CuTiLa2As2O2 (space group P-4m2) | DFT-r2SCAN | net magnetisation 0.00 μB per formula unit
VWZr2O8 (space group Cmmm) | WC (remark: another spin order may be lower) | net magnetisation 3.00 μB per formula unit